First-principles data

According to r²SCAN+rVV10, monoclinic La2ZnNiS6 (P21/c) has a volume of the unit cell of 814.0 Å³, a number of atoms in the cell of 40 and a volume per atom of 20.35 Å³.
According to DFT-LDA, CaRhSi3 (I4mm) has a volume of the unit cell of 166.2 Å³ and a number of atoms in the cell of 10.
According to DFT-LDA, Mg3Cd3Se4Te2 (P3m1) has a volume of the unit cell (12 atoms) of 337.2 Å³.
At the GGA-PBEsol level, orthorhombic RhGe (Pnma) shows a volume of the unit cell of 118.6 Å³, a number of formula units Z of 4 and a volume per atom of 14.83 Å³.
According to revPBE, Ag2HgSn (F-43m) has a volume of the unit cell (Z = 4) of 358.8 Å³ and a volume per atom of 22.43 Å³.
At the vdW-DF-C09 level, trigonal CdCl2 (P-3m1) shows a volume of the unit cell (Z = 1) of 71.94 Å³ and a volume per atom of 23.98 Å³.
According to MACE-MPA-0 (machine-learned potential), Pb6Sn4Se3STe6 (C2) has a volume of the unit cell of 1285 Å³ and a number of atoms in the cell of 40.
At the r²SCAN level, CuHfF2 (P2) shows a volume of the unit cell of 922.3 Å³ and a number of atoms in the cell of 72.
According to GGA-PBE, LuGe2NbO8 (I-4m2) has a volume of the unit cell of 289.1 Å³, a number of atoms in the cell of 24 and a volume per atom of 12.04 Å³.
According to r²SCAN, tetragonal MgCo5Ga4 (P4/mmm) has a volume of the unit cell (Z = 1) of 121.3 Å³.
According to vdW-DF2, orthorhombic RuIr3 (Pmmm) has a volume of the unit cell of 62.24 Å³ and a number of atoms in the cell of 4.
At the r²SCAN+SOC level, monoclinic Pt2ZnAu (C2/c) shows a volume of the unit cell (Z = 4) of 245.9 Å³.
At the GFN1-xTB (tight binding) level, monoclinic CSi3 (C2) shows a volume of the unit cell of 258.9 Å³ and a number of formula units Z of 4.
According to PET-MAD-S 1.6 (machine-learned potential), wurtzite InP has a volume of the unit cell of 102.9 Å³ and a number of formula units Z of 2.
According to GGA-PBEsol, orthorhombic La2OSe2 (Pnma) has a volume of the unit cell of 489.5 Å³ and a number of atoms in the cell of 20.
At the r²SCAN level, Li7Sn2 (Cmmm) shows a volume of the unit cell (36 atoms) of 637.6 Å³.